First-principles data

| Crystal | Symmetry | Case | Functional | Remark | Result |
|---|---|---|---|---|---|
| cubic VIrPb | F-43m, no. 216 | - | PBEsol | doubtful | hole effective mass mh* harmonically averaged over directions 0.946 m_e |
| Ca(111) [Fm-3m]/InSe(0001) [P63/mmc] | - | - | r2SCAN+rVV10 with HSE06 band edges | this method failed a lab check: a barrier's change between two metals on one substrate | n-SBH 0.942 eV; p-SBH 0.180 eV |
| ZnCN2 | R-3m | (01-12) surface | r2SCAN | - | γ_surf 0.41 J/m^2 |
| monoclinic Zr3PdGa3 | C2/m, no. 12 | - | r2SCAN | - | Zr 4d PDOS at EF (states/eV/Zr atom) 0.94; Pd 4d PDOS at EF (states/eV/Pd atom) 0.26; Ga 4s PDOS at EF (states/eV/Ga atom) 0.012; Ga 4p PDOS at EF (states/eV/Ga atom) 0.21 |
| monoclinic Sn(NH3)2F4 | P21/c, no. 14 | - | r2SCAN+rVV10 | - | ΔE(VB1–VB2) 0.00 eV |
| MnCoZn4 | C2/m | - | r2SCAN | - | E_f -0.05 eV per atom |
| orthorhombic SrCuScSe3 | Cmcm, no. 63 | - | r2SCAN | - | absolute value of the nuclear quadrupole coupling constant of copper 3.86 MHz; highest-frequency Cu NQR line 2.02 MHz; electric field gradient Vzz at Sc 0.71 ×10²¹ V/m²; Sc quadrupolar asymmetry parameter ηQ 0.20; absolute value of the nuclear quadrupole coupling constant of scandium 3.76 MHz; highest-frequency Sc NQR line 0.803 MHz |
| triclinic C28H22CuN4O6 | P-1, no. 2 | - | r2SCAN+rVV10 | - | effective hole mass along a direction tilted 5° from the normal to the b–c plane 25 m_e |
| SrSbO3 | R3 | - | HSE06 | - | electron effective mass m* 0.93 m_e |
| AgMgF3 | R-3c | - | r2SCAN | - | ΔE_hull 0.0 meV atom⁻¹; cohesive energy (E_coh) 4.22 eV per atom; density 5.27 g/cc |
| P-3m1 SnSe2(0001) on Fm-3m Rb2PtCl6(111) | - | - | r2SCAN+rVV10 | - | separation work 0.23 J/m^2; shortest film–substrate distance 3.46 angstrom; interface dipole potential step ΔV 0.22 eV |
| NbP(001) [I41md] deposited on AgInSe2(110) [I-42d] | - | - | r2SCAN+rVV10 | - | shortest film–substrate distance 2.60 angstrom |
| orthorhombic K2Na(CO3)(HCO3)·2H2O (010) | Pnma, no. 62 | K-terminated, with O beneath, from the bulk band edges | r2SCAN+rVV10 | - | surface ionization potential (IP) 4.93 eV |
| monoclinic CsSc2Br6 | C2/m, no. 12 | - | r2SCAN+rVV10 | - | theoretical minimum direct energy gap 0.80 eV |
| tetragonal AgIn8 (110) | I4/mmm, no. 139 | 13.9 Å thick film | r2SCAN | - | average nearest-neighbor distance ⟨dNN⟩ 3.195 angstrom; slab thickness d between the centres of the outermost atoms 11.70 angstrom; closest atom–atom distance 3.173 angstrom |
| HP3-silicon(IV) sulfide | - | - | HSE06 | - | B0 28 GPa |
| orthorhombic C6H4Cl2N2NiS | Pmma, no. 51 | - | r2SCAN+rVV10 | - | ΔE_hull 249 meV atom⁻¹; cohesive energy (E_coh) 4.91 eV per atom; density 2.28 g/cc |
| calcite-type aluminium orthoborate | R-3c, no. 167 | - | r2SCAN | - | E_f -2.96 eV per atom |
| monoclinic Sn4Se5S3 | Cm, no. 8 | - | PBEsol+D3(BJ) | - | electron effective mass m* 0.33 m_e |
| IrAu4Zn5 | P4/mmm | (001) surface, ending in half a plane of Zn over Au, Zn, Au, Zn and Ir | r2SCAN | - | γ_surf 1.13 J/m^2 |
| orthorhombic La2InSb (010) | Cmcm, no. 63 | - | r2SCAN | - | workfunction 3.57 eV |
| CoSbP | P21/c | - | r2SCAN + spin-orbit coupling | The undoped crystal's own electrons and holes change the coefficient by 10 μV/K or more up to 10¹⁸ per cm³ at 300 K, up to 10¹⁹ at 600 K and up to 10²⁰ at 900 K, and the second set's often at heavier doping and lower temperature too. Those values hang on the gap, and on giving electrons and holes the same relaxation time. r2SCAN usually makes a gap too narrow. HSE06 gives these bands a gap of 0.28 eV | intrinsic Seebeck coefficient at 300 K 189 μV K⁻¹; intrinsic Seebeck coefficient at 600 K 98 μV K⁻¹; intrinsic Seebeck coefficient at 900 K 60 μV K⁻¹ |
| junction between In0.0625Al0.9375As and Al0.625Ga0.375As (substrate: GaAs(001)) | - | - | HSE06 + spin-orbit coupling | - | ΔEc (Al0.625Ga0.375As relative to In0.0625Al0.9375As) 0.186 eV; ΔEv (In0.0625Al0.9375As relative to Al0.625Ga0.375As) -0.154 eV; theoretical bandgap of In0.0625Al0.9375As 1.923 eV; theoretical bandgap of Al0.625Ga0.375As 1.955 eV |
| monoclinic Ag2CuAsS4 | C2, no. 5 | - | r2SCAN | - | a-axis lattice constant 8.046 angstrom; lattice constant b 10.35 angstrom; c 5.687 angstrom; density 4.784 g/cc; average nearest-neighbor distance ⟨dNN⟩ 2.309 angstrom |